Within r²SCAN, PdAu₂In₆ (Immm, no. 71) is found to have a unit cell volume (Z = 2) of 412.7 Å³ and a volume per atom of 22.93 Å³.
MgZn₂O₃ (Cmc2₁, no. 36) was studied in GGA-PBEsol, where its volume of the conventional unit cell (Z = 4) equals 284.5 Å³.
Mg₂Pd₃In (R3̄m, no. 166) was studied in GGA-PBEsol, where its volume of the unit cell (hexagonal axes, Z = 3) equals 321.1 Å³ and its volume per atom equals 17.84 Å³.
Pd₂PtAl (P4/mmm, no. 123) was studied in MS-B86bl, where its volume of the unit cell (Z = 1) equals 57.56 Å³ and its volume per atom equals 14.39 Å³.
Al2BiSb (I-42d) was studied in r2SCAN+rVV10, where its unit cell volume equals 487.4 Å³ and its number of atoms in the cell equals 16.
Within r²SCAN, Ca₃Ge₄ (Immm, no. 71) is found to have a cell volume V (14 atoms) of 334.6 Å³.
Within r²SCAN, CaLaPt (Cmcm, no. 63) is found to have a cell volume V (12 atoms) of 377.2 Å³ and a volume per atom of 31.43 Å³.
Within DFT-LDA, Pt2CuAl (P4/mmm) is found to have a volume of the conventional unit cell (Z = 1) of 53.53 Å³.
Within r2SCAN+D3(BJ), CIn4Cl6O (R3m) is found to have a volume of the unit cell (hexagonal axes, 36 atoms) of 1086 Å³ and a volume per atom of 30.17 Å³.
Within r2SCAN+rVV10, Al2TeSCl2 (Cm) is found to have a unit cell volume (12 atoms) of 333.4 Å³ and a volume per atom of 27.78 Å³.
GaSb₂Se (R3m, no. 160) was studied in GGA-PBEsol, where its volume of the unit cell (hexagonal axes) equals 304.8 Å³ and its number of formula units Z equals 3.
FeCo₈ (C2/m, no. 12) was studied in GGA-PBEsol, where its volume of the conventional unit cell equals 189.3 Å³ and its number of atoms in the cell equals 18.